Calculated properties

compound  space group  case  theory  remark  ion-clamped dielectric constant (Eg increased to the HSE06 value)  static dielectric constant with the band gap corrected to the HSE06 value
As₄S₃  P2₁/m, monoclinic  carriers: holes  PBEsol, with the gap widened to HSE06's  -  5.4  6.0
SrNd2O4  Fd-3m  -  PBEsol, with the gap widened to HSE06's  4f levels left out  3.5  17.7
Cd₄TeSe₃  Pmm2, orthorhombic  -  PBEsol, with the gap widened to HSE06's  -  6.7  10.1
MgIn2Te4  I-4  -  PBEsol, with the gap widened to HSE06's  -  7.8  10.8
Al₅CuTe₈  P4̄2m, tetragonal  -  PBEsol, with the gap widened to HSE06's  -  7.7  9.9
CsErTe2  R-3m  -  PBEsol, with the gap widened to HSE06's  4f levels left out  6.2  15.0
Cs4Rb4Au7Br  P-43m  carriers: holes  PBEsol, with the gap widened to HSE06's  -  4.9  10.1